tetragonal HfZrGe$_2$O$_8$ in #115 by DFT (PBE) => unit cell volume 131.2 Å³, number of formula units Z 1, volume per atom 10.94 Å³
orthorhombic Cu$_2$ZnPbS$_4$ in #40 by DFT (PBEsol) => cell volume V (32 atoms) 647.2 Å³
rhombohedral trizinc tellurate in #146 by DFT (PBEsol) => unit cell volume (hexagonal axes, 30 atoms) 322.3 Å³, volume per atom 10.74 Å³
tetragonal Li$_5$TlO$_4$ in #137 by DFT (r2SCAN) => volume of the unit cell (80 atoms) 820.0 Å³
monoclinic Ba$_2$MgB$_2$S$_6$ in #12 by hybrid DFT (HSE06) => unit-cell volume 500.1 Å³, number of formula units Z 2
triclinic K(O$_2$)$_4$ in #1 by r²SCAN+rVV10 => conventional cell volume 138.2 Å³, number of formula units Z 1
monoclinic Ag$_2$TeS$_4$ in #5 by DFT (PBE) => conventional cell volume (Z = 4) 874.2 Å³
hexagonal Th$_2$Co$_3$Au in #187 by PET-OMat-S (machine-learned potential) => conventional cell volume 118.4 Å³, number of formula units Z 1
Ca2NiN2 in I4/mmm by DFT (r2SCAN) => cell volume (10 atoms) 152.8 Å³
trigonal Hg$_2$STe in #156 by revPBE+U => cell volume V (4 atoms) 131.9 Å³, volume per atom 32.97 Å³
tetragonal AlVSbO$_6$ in #102 by r²SCAN+U => cell volume 181.1 Å³, number of formula units Z 2, volume per atom 10.06 Å³
Ba2BiTaO6 in P4/mmm by DFT (PBE) => cell volume V (10 atoms) 163.6 Å³